When A15 Zr3Au (Pm-3n, cubic) is calculated with AM05, the cell volume V is 161.5 Å³ and the number of atoms in the cell is 8.